With HSE06 + spin-orbit coupling, we obtain for BaTl2 (P63/mmc) an intrinsic σ/τ along the a axis at room temperature of 43 ×10¹⁸ per Ω m s, an intrinsic σ/τ along the a axis at 600 K of 50 ×10¹⁸ per Ω m s, an intrinsic σ/τ along the a axis at 900 K of 58 ×10¹⁸ per Ω m s, an intrinsic electrical conductivity in the c direction divided by the relaxation time at room temperature of 25 ×10¹⁸ per Ω m s, an intrinsic electrical conductivity in the c direction divided by the relaxation time at 600 K of 33 ×10¹⁸ per Ω m s and an intrinsic electrical conductivity in the c direction divided by the relaxation time at 900 K of 41 ×10¹⁸ per Ω m s.